First-principles data

Q: What does HSE06 + spin-orbit coupling give for the Hg0.5Mg0.5Te/InSb heterojunction on InSb(110)?
A: The valence band lineup (Hg0.5Mg0.5Te measured from InSb) is -0.723 eV, the calculated band gap E_g of Hg0.5Mg0.5Te is 1.155 eV and the calculated band gap E_g of InSb is 0.077 eV.

Q: What does HSE06 + spin-orbit coupling give for GaN/In0.125Al0.625Ga0.25N on GaN(0001) (remark: this method failed a lab check: barrier for holes)?
A: The valence band lineup (GaN measured from In0.125Al0.625Ga0.25N) is 0.249 eV.

Q: What does HSE06 + spin-orbit coupling give for the InAs0.6875Sb0.3125/GaSb heterojunction on GaSb(001)?
A: The valence band lineup (InAs0.6875Sb0.3125 measured from GaSb) is -0.215 eV and the calculated band gap E_g of GaSb is 0.589 eV.

Task: estimate the HSE06 + spin-orbit coupling result for the Zn0.4375Mg0.5625S0.0625Se0.9375/GaAs heterojunction on GaAs(110).
Answer: valence band lineup (Zn0.4375Mg0.5625S0.0625Se0.9375 measured from GaAs) -1.423 eV, calculated band gap E_g of Zn0.4375Mg0.5625S0.0625Se0.9375 2.954 eV and calculated band gap E_g of GaAs 1.304 eV

Q: What does a dielectric-dependent hybrid + spin-orbit coupling give for β-AlIn0.25Ga0.75O3/β-Ga2O3 on β-AlIn0.25Ga0.75O3(010) (remark: this method failed a lab check: barrier for holes)?
A: The valence band lineup (β-AlIn0.25Ga0.75O3 measured from β-Ga2O3) is -0.061 eV.

Q: What does HSE06 + spin-orbit coupling give for InAs/In0.1875Al0.8125As0.5Sb0.5 on In0.75Al0.25As(001)?
A: The valence band lineup (InAs measured from In0.1875Al0.8125As0.5Sb0.5) is 0.0533 eV and the calculated band gap E_g of InAs is 0.316 eV.

Task: estimate the a dielectric-dependent hybrid + spin-orbit coupling result for the SrZr0.5Sn0.5O3/YSc0.5In0.5O3 heterojunction on SrZr0.5Sn0.5O3(001).
Answer: valence band lineup (SrZr0.5Sn0.5O3 measured from YSc0.5In0.5O3) -0.671 eV, calculated band gap E_g of SrZr0.5Sn0.5O3 6.703 eV and calculated band gap E_g of YSc0.5In0.5O3 6.096 eV

Task: estimate the a dielectric-dependent hybrid + spin-orbit coupling result for Ba0.5Sr0.5TiO3/La0.5Bi0.5GaO3 on SrTiO3(001).
Answer: valence band lineup (Ba0.5Sr0.5TiO3 measured from La0.5Bi0.5GaO3) -0.523 eV, calculated band gap E_g of Ba0.5Sr0.5TiO3 3.300 eV and calculated band gap E_g of La0.5Bi0.5GaO3 4.110 eV

Q: What does a dielectric-dependent hybrid + spin-orbit coupling give for the KTaO3/SrZr0.5Ti0.5O3 heterojunction on KTaO3(001)?
A: The valence band lineup (KTaO3 measured from SrZr0.5Ti0.5O3) is 0.016 eV, the calculated band gap E_g of KTaO3 is 3.775 eV and the calculated band gap E_g of SrZr0.5Ti0.5O3 is 4.554 eV.

Q: What does HSE06 + spin-orbit coupling give for the MgSe0.6875Te0.3125/InAs heterojunction on InAs(110)?
A: The valence band lineup (MgSe0.6875Te0.3125 measured from InAs) is -1.189 eV, the calculated band gap E_g of MgSe0.6875Te0.3125 is 2.854 eV and the calculated band gap E_g of InAs is 0.300 eV.

Task: estimate the a dielectric-dependent hybrid + spin-orbit coupling result for the PbZr0.5Ti0.5O3/K0.5Ag0.5NbO3 heterojunction on PbSnO3(001).
Answer: valence band lineup (PbZr0.5Ti0.5O3 measured from K0.5Ag0.5NbO3) 0.487 eV, calculated band gap E_g of PbZr0.5Ti0.5O3 3.163 eV and calculated band gap E_g of K0.5Ag0.5NbO3 2.658 eV

Q: What does HSE06 + spin-orbit coupling give for the Hg0.0625Mg0.9375Se0.625Te0.375/Al0.625Ga0.375P0.0625Sb0.9375 heterojunction on GaSb(110)?
A: The valence band lineup (Hg0.0625Mg0.9375Se0.625Te0.375 measured from Al0.625Ga0.375P0.0625Sb0.9375) is -1.551 eV, the calculated band gap E_g of Hg0.0625Mg0.9375Se0.625Te0.375 is 2.663 eV and the calculated band gap E_g of Al0.625Ga0.375P0.0625Sb0.9375 is 1.327 eV.

Task: estimate the a dielectric-dependent hybrid + spin-orbit coupling result for the K0.5Ag0.5Ta0.75Nb0.25O3/PbTiO3 heterojunction on SrTiO3(001).
Answer: valence band lineup (K0.5Ag0.5Ta0.75Nb0.25O3 measured from PbTiO3) -0.776 eV, calculated band gap E_g of K0.5Ag0.5Ta0.75Nb0.25O3 3.162 eV and calculated band gap E_g of PbTiO3 2.410 eV

Task: estimate the HSE06 + spin-orbit coupling result for Al0.125Ga0.875P0.375Sb0.625/In0.1875Al0.8125As0.375P0.3125Sb0.3125 on GaAs0.5625Sb0.4375(001).
Answer: valence band lineup (Al0.125Ga0.875P0.375Sb0.625 measured from In0.1875Al0.8125As0.375P0.3125Sb0.3125) 0.519 eV, calculated band gap E_g of Al0.125Ga0.875P0.375Sb0.625 1.195 eV and calculated band gap E_g of In0.1875Al0.8125As0.375P0.3125Sb0.3125 1.515 eV

Task: estimate the HSE06 + spin-orbit coupling result for Hg0.4375Zn0.0625Cd0.5Te/In0.5Al0.5Sb on Zn0.0625Cd0.9375Te(110).
Answer: valence band lineup (Hg0.4375Zn0.0625Cd0.5Te measured from In0.5Al0.5Sb) -0.252 eV, calculated band gap E_g of Hg0.4375Zn0.0625Cd0.5Te 0.554 eV and calculated band gap E_g of In0.5Al0.5Sb 0.601 eV

Q: What does a dielectric-dependent hybrid + spin-orbit coupling give for the AgTa0.75Nb0.25O3/Sr0.5Ca0.5Hf0.25Sn0.75O3 heterojunction on SrTiO3(001)?
A: The valence band lineup (AgTa0.75Nb0.25O3 measured from Sr0.5Ca0.5Hf0.25Sn0.75O3) is 1.374 eV, the calculated band gap E_g of AgTa0.75Nb0.25O3 is 2.912 eV and the calculated band gap E_g of Sr0.5Ca0.5Hf0.25Sn0.75O3 is 5.847 eV.